r2SCAN+rVV10 gives the (100) surface of CuN3 (space group I41/amd) (ending in N over CuN, from the bulk band edges) a surface IP of 4.96 eV.
DFT-r2SCAN predicts that the (10-10) surface of Na3Ca3InP4 (space group P63mc) (ending in Ca over 2 Na, from the bulk band edges) has a surface IP of 2.57 eV.
r2SCAN+rVV10 gives the (010) surface of Ba2AlS4 (space group P-1) (ending in Ba over Ba and 3 S, from the bulk band edges) a surface IP of 4.52 eV.
DFT-r2SCAN gives ordered CuIn0.5Al0.5Se2 (101) (space group I-4) (Cu termination above Se and Cu, from the bulk band edges) a surface IP of 5.14 eV.
HISS+SOC predicts that the (100) surface of Be4CdTe5 (space group I-4m2) (6.1 Å film) has a surface IP of 5.40 eV.
DFT-r2SCAN gives beta-zinc diphosphide (001) (space group P21/c) (ZnP termination above ZnP and P, from the bulk band edges) a surface IP of 4.82 eV.
DFT-HSE06 gives the (100) facet of SrSiO3 (strontium metasilicate) (space group P-1) (O termination above O and Sr, from the bulk band edges) a surface IP of 7.92 eV.
DFT-r2SCAN predicts that ordered Ga0.75Al0.25P0.75Sb0.25 (11-20) (space group R3m) (slab thickness = 9.9 Å) has a surface IP of 5.09 eV.
DFT-HSE06 predicts that rhabdophane-type lanthanum orthophosphate (21-30) (O (out of LaPO6) termination above O, LaP (out of La2P2O2), O, 3 O (out of LaPO6), O, O, La2P2O (out of La2P2O2) and O, from the bulk band edges) has a surface IP of 8.39 eV.
DFT-r2SCAN predicts that the (110) surface of Rb2CdSnS4 (space group I-42m) has a surface IP of 3.78 eV.
DFT-HSE06 gives Ba3O4Zn (0001) (space group R-3c) (half a plane of O termination above Ba3ZnO3, from the bulk band edges) a surface IP of 3.62 eV.
DFT-r2SCAN gives the (102) surface of GdBi2O4I (space group P4/mmm) (ending in O over O and GdBi2I, from the bulk band edges) a surface IP of 5.80 eV.
DFT-HSE06 predicts that K4(H6TeO6)(P4O12)·2H2O (11-1) (space group C2/c) (H (out of HOP) termination above O (out of KH2O), O (out of TeO2), KH2 (out of KH2O), 2 O (out of HO3), OP (out of HOP), half a plane of H, H, K (out of KHO) and O, from the bulk band edges) has a surface IP of 8.12 eV.
DFT-HSE06 gives the (101) surface of La3Gd5O12 (space group I212121) (ending in O over GdO, La2O2, GdO, O and GdO, from the bulk band edges) a surface IP of 5.22 eV.
vdW-DF2 predicts that the (010) surface of Si3Ge2Sn (space group Cm) (8.0 Å film, hydrogen-capped) has a surface IP of 4.99 eV.
r2SCAN+rVV10 predicts that zincblende magnesium selenide (110) (space group F-43m) has a surface IP of 6.47 eV.
DFT-r2SCAN gives the (001) surface of CaCu2O4 (space group Pmna) (ending in half a plane of O over Cu, from the bulk band edges) a surface IP of 7.21 eV.
DFT-HSE06 predicts that the (1-10) surface of Nd2(C2O4)3·6H2O (space group P-1) (ending in H over half a plane of O2H2, H, H, half a plane of O, H, half a plane of O, NdOH (out of NdO2H2), O and CO2, from the bulk band edges) (remark: 4f levels left out) has a surface IP of 6.82 eV.
DFT-HSE06 predicts that AgSTl (001) (space group Pnma) (Ag termination above S, from the bulk band edges) has a surface IP of 4.19 eV.
DFT-HSE06 predicts that the (11-1) surface of Ni2P2O7 (space group C2/m) (ending in 2 O over P, from the bulk band edges) has a surface IP of 10.27 eV.
r2SCAN+U predicts that double perovskite Ca2CoO6W (10-1) (O termination above O, from the bulk band edges) has a surface IP of 6.38 eV.
r2SCAN+rVV10 predicts that BeSe2Zn (102) (space group I-42d) has a surface IP of 6.12 eV.
r2SCAN+rVV10 predicts that C16H12CoN6S2 (201) (space group C2/c) (H termination above S (out of C2HNS), H (out of C2HNS), C (out of CH), C2H, H (out of CHN), half a plane of H2N2, CN (out of CHN), C, H (out of CH), C, H, C2NS (out of C2HNS), Co, C2HN (out of C2HNS) and C, from the bulk band edges) has a surface IP of 5.01 eV.
DFT-PBEsol predicts that AgCdInSe3 (010) (space group Cm) (slab thickness = 8.5 Å) has a surface IP of 5.53 eV.
optB88-vdW predicts that the (100) surface of Ca2B2SiO7 (space group P-421m) (7.1 Å film) has a surface IP of 6.07 eV.
DFT-r2SCAN predicts that the (10-14) facet of AgCrSe2 (silver chromium diselenide) (space group R3m) (half a plane of Ag termination above Se, from the bulk band edges) has a surface IP of 5.23 eV.
DFT-HSE06 gives O6PtSbSr2 (20-1) (space group C2/m) (half a plane of O termination above half a plane of Sb, half a plane of O and Sr, from the bulk band edges) a surface IP of 6.68 eV.
DFT-r2SCAN gives Mg2N6NbY3 (10-1) (space group C2/m) a surface IP of 3.85 eV.
DFT-r2SCAN predicts that the (001) surface of monoclinic Li2SnO3 (space group C2/c) has a surface IP of 5.05 eV.
DFT-r2SCAN predicts that O6RhSrTe (10-10) (space group P-31c) (Te (out of RhTe) termination above half a plane of O, half a plane of O, Rh (out of RhTe) and Sr2O4, from the bulk band edges) has a surface IP of 5.59 eV.
DFT-HSE06 gives the (0001) surface of WMo2Se2S4 (space group P3m1) (ending in Se over Mo, Se, S and W, from the bulk band edges) a surface IP of 5.57 eV.
DFT-HSE06 predicts that ordered Cd0.5Zn0.5Se (10-12) (space group P3m1) (half a plane of Zn termination above CdSe, from the bulk band edges) has a surface IP of 6.06 eV.